Computed values

LiFe2P3O10 (space group P21/m)
functional: r2SCAN+U shifted to the HSE06 gap
refractive index n for 589 nm light polarised at 21° to the c axis: 1.69
refractive index for 589 nm light polarised at an angle of 28° to the a-axis: 1.69
real part of the refractive index for E ∥ b at 589 nm: 1.70